First-principles data

We ran r2SCAN+U on a neutral vanadium monovacancy in Co2 O7 V2 in P2_1/c, #14 (in the vanadium-rich limit, 4e position at fractional coordinates 0.36, 0.74, 0.03) and found that its ΔM_tot is 1 μ_B.

We ran r²SCAN on a neutral Ge vacancy in rutile GeO2 in P42/mnm (Ge-rich) and found that its ΔM_tot is 0.0 μ_B.